AgBC4N4 (space group P-43m) by r2SCAN (remark: signs depend on the cell's orientation) => ionic Pockels tensor component r41^ion -3.35 pm/V
La2CaB10O19 (space group C2) by r2SCAN (remark: signs depend on the cell's orientation) => ionic Pockels tensor component r12^ion -0.95 pm/V, ionic Pockels tensor component r61^ion -0.41 pm/V, ionic Pockels tensor component r43^ion 0.33 pm/V, ionic Pockels tensor component r22^ion -0.83 pm/V, ionic Pockels tensor component r52^ion 0.35 pm/V, ionic Pockels tensor component r32^ion 0.05 pm/V
Na3MoO3F3 (space group R3) by r2SCAN (remark: signs depend on the cell's orientation) => ionic Pockels tensor component r33^ion 1.86 pm/V, ionic Pockels tensor component r13^ion 0.53 pm/V, ionic Pockels tensor component r11^ion 0.51 pm/V, ionic Pockels tensor component r41^ion 0.28 pm/V, ionic Pockels tensor component r51^ion -0.16 pm/V, ionic Pockels tensor component r22^ion 0.10 pm/V
InTe (space group R3m) by r2SCAN and r2SCAN+rVV10 (remark: signs depend on the cell's orientation) => ionic Pockels tensor component r22^ion -0.16 pm/V, ionic Pockels tensor component r33^ion 0.35 pm/V, ionic Pockels tensor component r51^ion 0.23 pm/V, ionic Pockels tensor component r13^ion 0.13 pm/V
YBaSi4N7 (space group P6_3mc) by r2SCAN (remark: signs depend on the cell's orientation) => ionic Pockels tensor component r33^ion 0.26 pm/V, ionic Pockels tensor component r13^ion -0.08 pm/V, ionic Pockels tensor component r51^ion 0.07 pm/V
wurtz-kesterite SnZnLi2S4 by r2SCAN (remark: signs depend on the cell's orientation) => ionic Pockels tensor component r11^ion -0.19 pm/V, ionic Pockels tensor component r21^ion -0.04 pm/V, ionic Pockels tensor component r62^ion 0.01 pm/V, ionic Pockels tensor component r31^ion -0.08 pm/V, ionic Pockels tensor component r53^ion -0.07 pm/V, ionic Pockels tensor component r42^ion 0.12 pm/V
GaPOS3 (space group P1) by r2SCAN (remark: signs depend on the cell's orientation) => ionic Pockels tensor component r52^ion -1.47 pm/V, ionic Pockels tensor component r41^ion -0.66 pm/V, ionic Pockels tensor component r63^ion -0.61 pm/V, ionic Pockels tensor component r22^ion -0.37 pm/V, ionic Pockels tensor component r51^ion -0.44 pm/V, ionic Pockels tensor component r23^ion 0.34 pm/V
AgInSiS4 (space group I-4) by r2SCAN (remark: signs depend on the cell's orientation) => ionic Pockels tensor component r41^ion 2.58 pm/V, ionic Pockels tensor component r63^ion 1.49 pm/V, ionic Pockels tensor component r13^ion 0.12 pm/V, ionic Pockels tensor component r51^ion 0.32 pm/V